## AgGa(SO4)2 (No. 12)
r²SCAN results
remark: without LO-TO splitting
highest-frequency Γ mode without LO–TO splitting: 1283 cm-1

## PbCdSnTe3 (lead cadmium tin telluride) (No. 156)
PET-OMAD-S (machine-learned potential) results
lowest zone-center optical phonon frequency (negative if imaginary): 51.09 cm-1

## Li3UN3 (lithium uranium nitride) (No. 221)
r²SCAN shifted to the HSE06 gap results
refractive index n (λ → ∞): 2.79
electronic contribution to the dielectric constant: 7.80
RI at 589 nm: 3.32
threshold energy for direct absorption of 1 per micrometer: 2.35 eV
calculated absorption onset relative to the band gap: 1.34 eV
threshold energy for direct absorption of 10 per micrometer: 2.44 eV

## CdSnF6 (cadmium tin fluoride) (No. 148), (01-12) face
r²SCAN results
E_vac − E_VBM: 10.1 eV

## Ag2HgGeS4 (No. 121)
r²SCAN results
rms vibrational amplitude of silver along a single axis at T = 0 K: 0.059 Å
rms vibrational amplitude of mercury along a single axis at T = 0 K: 0.048 Å
rms vibrational amplitude of germanium along a single axis at T = 0 K: 0.042 Å
rms vibrational amplitude of sulfur along a single axis at T = 0 K: 0.055 Å

## AgCr3O8 (silver chromium oxide) (No. 12)
HSE results
E_form: -1.5 eV atom⁻¹

## InSbO4 (No. 14), interstitial Sb (Sb_{i})
r²SCAN with HSE06 band edges results
unpaired-electron count n_unp at a net charge of +5: 0.00
unpaired-electron count n_unp at a net charge of +4: 1
unpaired-electron count n_unp at a net charge of +3: 0.00

## VCoPdPt intermetallic (No. 119)
r²SCAN with spin–orbit coupling results
μ₀M_spin: 0.06 T

## α-quartz GeO2 (P3121)
r²SCAN results
average linear thermal expansion coefficient at 300 K: 8.4 ×10⁻⁶ K⁻¹
mean α_L (300–1000 K): 9.9 ×10⁻⁶ K⁻¹
coefficient of thermal expansion at 300 K in the full quasiharmonic approximation: 8.5 ×10⁻⁶ K⁻¹
average Gruneisen parameter at 300 K: 0.47
isochoric temperature derivative of pressure at 300 K: 0.99 MPa/K
zero-point volume expansion: 0.77 % of volume
measured: GeO2 (amorphous): linear thermal expansion coefficient = 6 10⁻⁶/K, Grüneisen parameter = 0.2 (293 K)

## AgCoPO4 (I-4)
HSE results
calculated bandgap: 3.5 eV

## RbZn2F6 (rubidium zinc fluoride) (No. 162)
r²SCAN results
DOS at the Fermi level: 0.44 per eV per atom

## La5As4Br (No. 87)
r²SCAN+rVV10 results
intraband plasma frequency: 3.56 eV
square root of the mean-square Fermi velocity: 6.44 ×10⁵ m/s
electrical resistivity times electron MFP: 25.5 ×10⁻¹⁶ Ω m²
lowest free-carrier plasma energy: 3.47 eV
ω_p,max: 3.73 eV
resistivity scaling figure of merit ρλ for the best axis: 22.7 ×10⁻¹⁶ Ω m²

## LT-Mg2NiH4, at 300 K
r²SCAN results
κ_L ∥ a (within one 100 nm grain): 2.1 W m-1 K-1
grain-interior phonon thermal conductivity parallel to b at 100 nm grain size: 2.6 W m-1 K-1
κ_L along c in a single 100 nm grain: 3.2 W m-1 K-1

## Cu(111) on a Sn-terminated CaSnO3(010) substrate
r²SCAN+rVV10 results
remark: this method failed a lab check: a work of adhesion's change between two substrates
W_sep: 1.63 J/m^2
effective work of adhesion min(W_sep, 2γ_metal): 1.63 J/m^2
Young contact angle θ_Y: 97 degrees

## amorphous TiO2, Cl on O's site, mean over sites
HSE results
remark: this method failed its lab check; a learned potential made the glass; only 3 of 6 sites gave a value
U_eff = E(q+1) + E(q−1) − 2E(q) at q = 0: 0.10 eV

## La2Pd2Pt intermetallic (No. 71)
r²SCAN results
5d-projected electron count per La site in the occupied bands: 2.1
band center ε_5d − E_F of occupied La states: -2.59 eV
4f-projected electron count per La site in the occupied bands: 0.2
band center ε_4f − E_F of occupied La states: -2.46 eV
4d-projected electron count per Pd site in the occupied bands: 9.2
band center ε_4d − E_F of occupied Pd states: -3.19 eV